DFT results

## MnGeO3 ilmenite
PBEsol+DMFT at 600 K results
magnetic-ion contribution to the states at the poorer edge of the DMFT gap (0 if there is no gap or a wide band sets it): 0.00 %

## ZrAuSn2 in No. 123
r²SCAN results
enthalpy of formation: -0.31 eV atom⁻¹

## LaPt2SnSb in P4/nmm
r²SCAN results
unscreened Drude plasma frequency ħω_p: 4.67 eV
minimum unscreened plasma energy over polarizations: 4.30 eV
ħω of the lowest plasmon: 13.03 eV
solar absorptance α_s (opaque): 47 %
T_vis of a 10 nm film: 29 %
hyperbolic spectral bandwidth Δ(ħω): 0.00 eV

## ScTa5C5 in No. 12
r²SCAN results
avg. Im ε_inter for λ from 800 to 2500 nm: 29

## Ba4Pt3O9 in No. 1
r²SCAN results
ΔE_hull: 0.0 meV atom⁻¹
cohesive energy: 5.10 eV atom⁻¹
mass density: 8.32 g/cm³
formation enthalpy with spin-orbit coupling: -1.937 eV atom⁻¹

## AlRuF6 in R-3
r²SCAN results
VBM offset between the two spin channels: 0.41 eV
energy of the other spin channel's band edge above the conduction band minimum: 1.32 eV

## tetragonal BiOBr in P4/nmm, -4.5% biaxial strain in the (001) plane
MN15 results
calculated minimum vertical band gap: 5.613 eV
median of the optical transition energies: 8.531 eV
experiment: unstrained BiOBr (P4/nmm): smallest direct gap = 3.0 eV (293 K, optical absorption)

## Ta2Te3S in P-6m2
r²SCAN+rVV10 results
enthalpy of formation: -0.55 eV atom⁻¹

## SrMg5Sn2 in No. 71, (1 3 0) facet
r²SCAN results
surface formation energy: 0.67 J m⁻²

## Bi2O2S in No. 164, -2% biaxial strain in the (0001) plane
PET-OMat-S (machine-learned potential) results
volume per atom: 18.5 A^3/atom

## Ga3Al2BP6 in No. 156, on the lattice of Ga3Al2BAs6
r²SCAN results
lowest q = 0 optical phonon frequency ν_opt (minus sign if imaginary): 58.66 cm-1

## TaAl in No. 65
r²SCAN results
Al–Al nearest-neighbor distance: 2.81 angstrom
Ta–Ta nearest-neighbor distance: 2.81 angstrom

## rhombohedral PdCoO2(01-15) deposited on hexagonal Ti2AlC(0001)
r²SCAN+rVV10 results
work of interfacial separation: 5.14 J m⁻²
shortest interfacial contact distance: 1.91 angstrom
interfacial contact potential: 0.87 eV

## La3Co2B2N3 in No. 139
r²SCAN results
net spin moment: 0.00 μB/atom

## Mg5Ir6Sn in No. 65, 119Sn Mössbauer spectroscopy
r²SCAN results
Sn isomer shift relative to CaSnO3 or SnO2: 1.05 mm/s
ΔE_Q(Sn): -0.05 mm/s
V_zz at the Sn nucleus: 0.49 ×10²¹ V/m²
Sn quadrupolar asymmetry parameter η_Q: 0.84

## Sr2P2S6 in No. 14, chlorine-on-sulfur substitution, site 4e at 0.36 0.5 0.26
r²SCAN with HSE06 band edges results
remark: further charges may be stable
emission FWHM at 300 K for hole capture in charge state -1: 0.53 eV

## LiAgF5 in No. 82
r²SCAN results
hyperbolic spectral bandwidth Δ(ħω): 3.16 eV
avg. Im ε_inter for λ from 800 to 2500 nm: 0.05

## Sr2AgAl3 in No. 8
r²SCAN results
wavelength of the reflectance dip: 690 nm
reflectivity at the dip wavelength: 52 %

## La8ZnIn2 in No. 12
r²SCAN results
C_abs/V of a small sphere in water (400–700 nm): 15 μm²/μm³
C_abs/V of a small sphere in water (700–1350 nm): 4.0 μm²/μm³

## Ca3Ag3AsP2 in No. 189
r²SCAN results
R(450 nm): 47 %
R(550 nm): 38 %
R(633 nm): 35 %
R(650 nm): 36 %

## LiBaPuO5 in No. 15
r²SCAN results
enthalpy of formation: -2.66 eV atom⁻¹

## La2MgSn2 in No. 127
r²SCAN results
ρλ product along the least favorable axis: 41.4 ×10⁻¹⁶ Ω m²

## Cu7V6O19 in No. 2
r²SCAN+U+rVV10 results
enthalpy of formation: -1.75 eV atom⁻¹

## Y6Ir5Pd in No. 71
r²SCAN results
average Bader charge of Y: 1.69 e
average Bader charge of Ir: -1.78 e
average Bader charge of Pd: -1.20 e

## NaMnTeO6 in No. 163
r²SCAN results
net magnetization: 0.21 T

## MgZr4Cu in P4/mmm
r²SCAN results
ρλ product along the least favorable axis: 49.5 ×10⁻¹⁶ Ω m²

## orthorhombic CuGeO3 in No. 51, arsenic-on-oxygen substitution (3-fold site), 1 in 18
rVV10 results
remark: not the ground state
total spin moment m_s of the cell: 3 μB
highest spin moment of any atom: 0.594 μB

## B-Ta2O5 in C2/c, Au on Ta's site, in the growth that favours it most
r²SCAN with HSE06 band edges results
formation energy ΔE_f with the Fermi level at the center of the bandgap: 4.23 eV

## NiInPuO6 in No. 163
r²SCAN+U results
average Bader charge of Ni: 1.36 e
average Bader charge of In: 2.06 e
average Bader charge of Pu: 2.76 e
average Bader charge of O: -1.03 e

## CaHfSiGeO7 in No. 1
r²SCAN results
enthalpy of formation: -3.09 eV atom⁻¹

## Li4HfIrO6 in No. 5
r²SCAN shifted to the HSE06 gap results
589 nm refractive index along an indicatrix axis inclined at 10° to b: 2.07
n(589 nm) at 51° from c: 2.16
real part of the refractive index at 589 nm with the electric field 34° off the a axis: 2.29

## ScTiIr in No. 189
r²SCAN+SOC results
enthalpy of formation: -0.83 eV atom⁻¹